Formula, Symmetry, Case, Method, Se p-orbital character of the CBM in the freestanding monolayer [%]
AuGaSe2, "Ibam, #72", orbitals: Au Ga Se, r²SCAN+rVV10, 36